orthorhombic zinc cadmium hafnium oxide ZnCdHfO$_{4}$ in Amm2, orthorhombic
functional: MACE-MPA-0 (machine-learned potential)
cell volume V (14 atoms): 186.1 Å³
volume per atom: 13.29 Å³